Simulation summary

DFT (r2SCAN) predicts that Al4Ru5Ta in P4/mmm has a cell volume (10 atoms) of 138.4 Å³ and a volume per atom of 13.84 Å³.